First-principles data

Tl$_{3}$AsS$_{3}$ (space group No. 160), biaxially strained by +1.6% in the (0001) plane | LDA | E(ε) − E(0) 1.483 meV atom⁻¹ | half-trace of the in-plane stress tensor (compression negative) 0.615 GPa